Co2As2O5 (P-1) by r2SCAN+U (remark: the magnetic order is undecided) → total spin moment per formula unit 3.00 μB
magnesium cadmium sulfide (MgCd3S4) (No. 31) by r2SCAN+rVV10 → net magnetic moment 0.00 μB/formula unit
Nb3Te2 (I4/mmm) by r2SCAN+D3 → net magnetic moment 0.00 μB per formula unit
chromium gallium sulfide (CrGa2S4) (No. 164) by OFR2 (remark: another spin order may be lower) → magnetic moment 3.71 μB/formula unit
RbFe2N2 (I4/mmm) by r²SCAN → net moment 0.00 μB/formula unit
PtRhCo4Ni2Al8 (No. 139) by LAK (remark: another spin order may be lower) → net magnetic moment 3.34 μB/formula unit
strontium platinum hafnium oxide (Sr3PtHf2O9) (No. 14) by r²SCAN → total magnetic moment 0.00 μB per formula unit
iron tin lead oxide (FeSnPb2O6) (No. 146) by rVV10 (remark: another spin order may be lower) → net moment 2.0 μB per formula unit
magnesium iron nickel carbide (MgFe2NiC) (No. 123) by r²SCAN → total spin moment per formula unit 0.00 μB
copper chromium oxide (CuCrO4) (No. 63) by r²SCAN (remark: other calculations of this phase find no net moment) → magnetic moment 1.00 μB per formula unit
Ag4Fe2Sn2Se7S (No. 6) by r²SCAN → total spin moment 0.00 μB per formula unit
Mn3Fe3GaBi intermetallic (No. 187) by PBEsol (remark: another spin order may be lower) → net magnetic moment per formula unit 11.60 μB
CrRh4CuAl2 intermetallic (No. 123) by LDA (remark: other calculations of this phase find no net moment) → total magnetic moment 2.11 μB per formula unit
ScZrMn4 intermetallic (No. 216) by HSE06 (remark: other calculations of this phase find no net moment) → net moment 13.07 μB/formula unit
Ni5AlGe (P4/mmm) by r²SCAN (remark: the magnetic order is undecided) → total magnetic moment 0.00 μB per formula unit
indium carbide (In2C) (No. 147) by r²SCAN → total spin moment 0.00 μB/formula unit
Co2SiO4 (No. 227) by HSE06 (remark: the magnetic order is undecided) → magnetic moment 6.00 μB per formula unit
LuMnSi2 (I41/amd) by r²SCAN → total magnetic moment 2.17 μB per formula unit
nickel cobalt oxide (NiCoO3) (No. 166) by r²SCAN → magnetic moment per formula unit 0.00 μB
vanadium selenide (V3Se4) (No. 12) by SCAN (remark: other calculations of this phase find no net moment) → magnetic moment 6.82 μB per formula unit
Ag2Zn(CO3)2 (No. 148) by r2SCAN+rVV10 → magnetic moment per formula unit 0.00 μB
scheelite-type BaWO4 (No. 88) by r²SCAN → net moment 0.00 μB/formula unit
ScBeB14 (Imma) by r²SCAN → net magnetic moment 0.00 μB per formula unit
HfTa2C2 (Immm) by r²SCAN → total spin moment 0.00 μB/formula unit